Computed values

We ran r²SCAN, quasi-harmonic to first order, at constant pressure, with the electrons' part, if any on Sc3Ni2Os4 in Cmcm and found that its heat capacity at constant pressure at 300 K by r2SCAN is 218.7 J/(mol K).
When PtCoNi4 in Pmmm, no. 47 is calculated with PBEsol+DMFT, the electronic heat capacity coefficient γ is 119.82 mJ/(mol K²).
When ordered Mg0.2Zn0.8O in P3m1, no. 156 is calculated with r2SCAN meta-GGA, the vibrational entropy (50 K) is 2.8 J/(mol K), the vibrational entropy (100 K) is 10.8 J/(mol K), the vibrational entropy (200 K) is 27.0 J/(mol K), the vibrational entropy (298 K) is 41.2 J/(mol K), the vibrational entropy (600 K) is 71.6 J/(mol K) and the vibrational entropy (1000 K) is 96.0 J/(mol K).
We ran PBEsol+DMFT on SrCo2Ge2 in I4/mmm, no. 139 and found that its electronic heat capacity coefficient γ is 6.280 mJ/(mol K²).